{"formula": "β-MgPd3", "sg": "Pm-3m", "xc": "r²SCAN", "constant-volume heat capacity at 50 K [J/(mol K)]": 31.2, "constant-volume heat capacity at 100 K [J/(mol K)]": 66.0, "constant-volume heat capacity at 200 K [J/(mol K)]": 88.8, "constant-volume heat capacity at 298 K [J/(mol K)]": 94.4, "constant-volume heat capacity at 600 K [J/(mol K)]": 98.4, "constant-volume heat capacity at 1000 K [J/(mol K)]": 99.2}
{"formula": "YAlC", "sg": "Cmcm", "xc": "r2SCAN+rVV10", "constant-volume heat capacity at 50 K [J/(mol K)]": 7.2, "constant-volume heat capacity at 100 K [J/(mol K)]": 25.2, "constant-volume heat capacity at 200 K [J/(mol K)]": 48.9, "constant-volume heat capacity at 298 K [J/(mol K)]": 60.0, "constant-volume heat capacity at 600 K [J/(mol K)]": 70.5, "constant-volume heat capacity at 1000 K [J/(mol K)]": 73.2}
{"formula": "ordered Mg0.5Zn0.5SiAs2", "sg": "I-4", "xc": "r²SCAN", "constant-volume heat capacity at 50 K [J/(mol K)]": 23.6, "constant-volume heat capacity at 100 K [J/(mol K)]": 50.8, "constant-volume heat capacity at 200 K [J/(mol K)]": 78.8, "constant-volume heat capacity at 298 K [J/(mol K)]": 88.8, "constant-volume heat capacity at 600 K [J/(mol K)]": 96.8, "constant-volume heat capacity at 1000 K [J/(mol K)]": 98.8}
{"formula": "MgBe2As2", "sg": "P-3m1", "xc": "r²SCAN", "constant-volume heat capacity at 50 K [J/(mol K)]": 20.0, "constant-volume heat capacity at 100 K [J/(mol K)]": 52.5, "constant-volume heat capacity at 200 K [J/(mol K)]": 90.5, "constant-volume heat capacity at 298 K [J/(mol K)]": 106.0, "constant-volume heat capacity at 600 K [J/(mol K)]": 119.5, "constant-volume heat capacity at 1000 K [J/(mol K)]": 123.0}
{"formula": "Sc3AlO6", "sg": "Cmc21", "xc": "r²SCAN", "constant-volume heat capacity at 50 K [J/(mol K)]": 12, "constant-volume heat capacity at 100 K [J/(mol K)]": 55, "constant-volume heat capacity at 200 K [J/(mol K)]": 136, "constant-volume heat capacity at 298 K [J/(mol K)]": 181, "constant-volume heat capacity at 600 K [J/(mol K)]": 228, "constant-volume heat capacity at 1000 K [J/(mol K)]": 241}
{"formula": "NH4BAsO4F", "sg": "Cc", "xc": "r2SCAN+rVV10", "constant-volume heat capacity at 50 K [J/(mol K)]": 22, "constant-volume heat capacity at 100 K [J/(mol K)]": 58, "constant-volume heat capacity at 200 K [J/(mol K)]": 115, "constant-volume heat capacity at 298 K [J/(mol K)]": 150, "constant-volume heat capacity at 600 K [J/(mol K)]": 211, "constant-volume heat capacity at 1000 K [J/(mol K)]": 247}
{"formula": "Ag2CdGeTe4", "sg": "I-4", "xc": "r2SCAN+rVV10", "constant-volume heat capacity at 50 K [J/(mol K)]": 104.0, "constant-volume heat capacity at 100 K [J/(mol K)]": 159.2, "constant-volume heat capacity at 200 K [J/(mol K)]": 187.2, "constant-volume heat capacity at 298 K [J/(mol K)]": 193.6, "constant-volume heat capacity at 600 K [J/(mol K)]": 198.4, "constant-volume heat capacity at 1000 K [J/(mol K)]": 199.2}
{"formula": "Tm2CdS4", "sg": "Fd-3m", "xc": "r²SCAN", "constant-volume heat capacity at 50 K [J/(mol K)]": 50.4, "constant-volume heat capacity at 100 K [J/(mol K)]": 102.9, "constant-volume heat capacity at 200 K [J/(mol K)]": 148.4, "constant-volume heat capacity at 298 K [J/(mol K)]": 161.7, "constant-volume heat capacity at 600 K [J/(mol K)]": 171.5, "constant-volume heat capacity at 1000 K [J/(mol K)]": 173.6}
{"formula": "TiFeIrAl", "sg": "F-43m", "xc": "r²SCAN", "constant-volume heat capacity at 50 K [J/(mol K)]": 11.2, "constant-volume heat capacity at 100 K [J/(mol K)]": 40.8, "constant-volume heat capacity at 200 K [J/(mol K)]": 75.6, "constant-volume heat capacity at 298 K [J/(mol K)]": 87.6, "constant-volume heat capacity at 600 K [J/(mol K)]": 96.4, "constant-volume heat capacity at 1000 K [J/(mol K)]": 98.4}
{"formula": "CaFe2As2", "sg": "I4/mmm", "xc": "r²SCAN", "constant-volume heat capacity at 50 K [J/(mol K)]": 37.0, "constant-volume heat capacity at 100 K [J/(mol K)]": 79.0, "constant-volume heat capacity at 200 K [J/(mol K)]": 109.0, "constant-volume heat capacity at 298 K [J/(mol K)]": 117.5, "constant-volume heat capacity at 600 K [J/(mol K)]": 123.0, "constant-volume heat capacity at 1000 K [J/(mol K)]": 124.0}
{"formula": "NiTe (nickel(II) telluride)", "sg": "R-3m", "xc": "r2SCAN+rVV10", "constant-volume heat capacity at 50 K [J/(mol K)]": 17.2, "constant-volume heat capacity at 100 K [J/(mol K)]": 33.0, "constant-volume heat capacity at 200 K [J/(mol K)]": 44.2, "constant-volume heat capacity at 298 K [J/(mol K)]": 47.2, "constant-volume heat capacity at 600 K [J/(mol K)]": 49.2, "constant-volume heat capacity at 1000 K [J/(mol K)]": 49.6, "experimental value": "NiTe (P63/mmc): heat capacity = 12.554 cal/(mol K) (298 K)"}
{"formula": "ordered Sn0.75Ge0.25", "sg": "P-4m2", "xc": "r²SCAN", "constant-volume heat capacity at 50 K [J/(mol K)]": 10.1, "constant-volume heat capacity at 100 K [J/(mol K)]": 18.0, "constant-volume heat capacity at 200 K [J/(mol K)]": 22.7, "constant-volume heat capacity at 298 K [J/(mol K)]": 23.9, "constant-volume heat capacity at 600 K [J/(mol K)]": 24.7, "constant-volume heat capacity at 1000 K [J/(mol K)]": 24.8}
{"formula": "Ag3BO3 (silver orthoborate)", "sg": "R-3c", "xc": "r²SCAN", "constant-volume heat capacity at 50 K [J/(mol K)]": 56.7, "constant-volume heat capacity at 100 K [J/(mol K)]": 86.1, "constant-volume heat capacity at 200 K [J/(mol K)]": 114.8, "constant-volume heat capacity at 298 K [J/(mol K)]": 131.6, "constant-volume heat capacity at 600 K [J/(mol K)]": 156.8, "constant-volume heat capacity at 1000 K [J/(mol K)]": 167.3}
{"formula": "Bi3CoO7", "sg": "Ama2", "xc": "r2SCAN+U", "constant-volume heat capacity at 50 K [J/(mol K)]": 47, "constant-volume heat capacity at 100 K [J/(mol K)]": 102, "constant-volume heat capacity at 200 K [J/(mol K)]": 183, "constant-volume heat capacity at 298 K [J/(mol K)]": 222, "constant-volume heat capacity at 600 K [J/(mol K)]": 260, "constant-volume heat capacity at 1000 K [J/(mol K)]": 268}
{"formula": "Ca10(PO4)6S", "sg": "P-3", "xc": "r²SCAN", "constant-volume heat capacity at 50 K [J/(mol K)]": 111, "constant-volume heat capacity at 100 K [J/(mol K)]": 324, "constant-volume heat capacity at 200 K [J/(mol K)]": 574, "constant-volume heat capacity at 298 K [J/(mol K)]": 713, "constant-volume heat capacity at 600 K [J/(mol K)]": 902, "constant-volume heat capacity at 1000 K [J/(mol K)]": 976}
{"formula": "SrNbF6", "sg": "R-3m", "xc": "r²SCAN", "constant-volume heat capacity at 50 K [J/(mol K)]": 60.0, "constant-volume heat capacity at 100 K [J/(mol K)]": 110.4, "constant-volume heat capacity at 200 K [J/(mol K)]": 156.8, "constant-volume heat capacity at 298 K [J/(mol K)]": 175.2, "constant-volume heat capacity at 600 K [J/(mol K)]": 192.8, "constant-volume heat capacity at 1000 K [J/(mol K)]": 196.8}
{"formula": "Ti3SiO", "sg": "Cmcm", "xc": "r²SCAN", "constant-volume heat capacity at 50 K [J/(mol K)]": 7.5, "constant-volume heat capacity at 100 K [J/(mol K)]": 37.5, "constant-volume heat capacity at 200 K [J/(mol K)]": 83.5, "constant-volume heat capacity at 298 K [J/(mol K)]": 103.0, "constant-volume heat capacity at 600 K [J/(mol K)]": 118.5, "constant-volume heat capacity at 1000 K [J/(mol K)]": 122.5}
{"formula": "TbFe2B2", "sg": "I4/mmm", "xc": "r²SCAN", "constant-volume heat capacity at 50 K [J/(mol K)]": 17.5, "constant-volume heat capacity at 100 K [J/(mol K)]": 46.5, "constant-volume heat capacity at 200 K [J/(mol K)]": 83.0, "constant-volume heat capacity at 298 K [J/(mol K)]": 101.0, "constant-volume heat capacity at 600 K [J/(mol K)]": 118.0, "constant-volume heat capacity at 1000 K [J/(mol K)]": 122.0}
{"formula": "Ba3SnP3", "sg": "P21/c", "xc": "r2SCAN+rVV10", "constant-volume heat capacity at 50 K [J/(mol K)]": 77.0, "constant-volume heat capacity at 100 K [J/(mol K)]": 126.0, "constant-volume heat capacity at 200 K [J/(mol K)]": 157.5, "constant-volume heat capacity at 298 K [J/(mol K)]": 166.6, "constant-volume heat capacity at 600 K [J/(mol K)]": 172.2, "constant-volume heat capacity at 1000 K [J/(mol K)]": 173.6}
{"formula": "WTe2 (tungsten ditelluride)", "sg": "R3m", "xc": "r2SCAN+rVV10", "constant-volume heat capacity at 50 K [J/(mol K)]": 25.8, "constant-volume heat capacity at 100 K [J/(mol K)]": 51.9, "constant-volume heat capacity at 200 K [J/(mol K)]": 67.5, "constant-volume heat capacity at 298 K [J/(mol K)]": 71.4, "constant-volume heat capacity at 600 K [J/(mol K)]": 74.1, "constant-volume heat capacity at 1000 K [J/(mol K)]": 74.4}
{"formula": "CaPO3F·2H2O", "sg": "P-1", "xc": "r2SCAN+rVV10", "constant-volume heat capacity at 50 K [J/(mol K)]": 29, "constant-volume heat capacity at 100 K [J/(mol K)]": 74, "constant-volume heat capacity at 200 K [J/(mol K)]": 133, "constant-volume heat capacity at 298 K [J/(mol K)]": 170, "constant-volume heat capacity at 600 K [J/(mol K)]": 226, "constant-volume heat capacity at 1000 K [J/(mol K)]": 253}
{"formula": "SrCrTeO6", "sg": "P312", "xc": "r²SCAN", "constant-volume heat capacity at 50 K [J/(mol K)]": 27.0, "constant-volume heat capacity at 100 K [J/(mol K)]": 66.6, "constant-volume heat capacity at 200 K [J/(mol K)]": 127.8, "constant-volume heat capacity at 298 K [J/(mol K)]": 164.7, "constant-volume heat capacity at 600 K [J/(mol K)]": 205.2, "constant-volume heat capacity at 1000 K [J/(mol K)]": 216.9}
{"formula": "Ag3VSe3S", "sg": "R3m", "xc": "r2SCAN+rVV10", "constant-volume heat capacity at 50 K [J/(mol K)]": 76.0, "constant-volume heat capacity at 100 K [J/(mol K)]": 130.4, "constant-volume heat capacity at 200 K [J/(mol K)]": 173.6, "constant-volume heat capacity at 298 K [J/(mol K)]": 187.2, "constant-volume heat capacity at 600 K [J/(mol K)]": 196.0, "constant-volume heat capacity at 1000 K [J/(mol K)]": 198.4}
{"formula": "ordered Mg0.5Zn0.5Se", "sg": "P3m1", "xc": "r2SCAN+rVV10", "constant-volume heat capacity at 50 K [J/(mol K)]": 15.6, "constant-volume heat capacity at 100 K [J/(mol K)]": 30.6, "constant-volume heat capacity at 200 K [J/(mol K)]": 42.8, "constant-volume heat capacity at 298 K [J/(mol K)]": 46.4, "constant-volume heat capacity at 600 K [J/(mol K)]": 49.0, "constant-volume heat capacity at 1000 K [J/(mol K)]": 49.6}